DFT results

formula  case  method  remark  upward shift of the SiO2 band edges relative to silicon caused by the dopant [eV]
SiO2/Si(001) interface with In substituted for Si, modeled with a dimer  1.69×10¹⁴ per cm²  HSE  a nearly equal site gives another shift; includes band bending; an idealized interface; this method failed its lab check  0.25